First-principles data

Formula; Space group; Theory; Volume of the conventional unit cell [Å³]; Number of formula units Z
Bi2CrS4Cl; C2/m, #12; r²SCAN+rVV10; 350.6; 2